Compound  Symmetry  Functional  Result
Hg3Pb3S2Se4  P-3m1  PBE0  cell volume (Z = 1) 303.7 Å³
Nb4SiCN2  I4/mmm  DFT (PBE)  unit-cell volume 199.7 Å³; number of formula units Z 2
CrB-type calcium monosilicide  Cmcm  optB86b-vdW  cell volume (Z = 4) 186.6 Å³
LuCo3Ni2  P6/mmm  DFT (r2SCAN)  conventional cell volume (Z = 1) 79.62 Å³; volume per atom 13.27 Å³
MoPd5Cu2  Fmmm  MACE-MPA-0 (machine-learned potential)  unit cell volume (Z = 4) 463.1 Å³
orthorhombic GeS  Pnma  r²SCAN+rVV10  volume of the conventional unit cell 168.6 Å³; number of formula units Z 4
AlCo4Nb  F-43m  DFT (PBEsol)  conventional cell volume (24 atoms) 282.6 Å³
Ni14Pt2CoMnPd6  Fmm2  DFT (PBEsol)  unit cell volume (96 atoms) 1158 Å³; volume per atom 12.06 Å³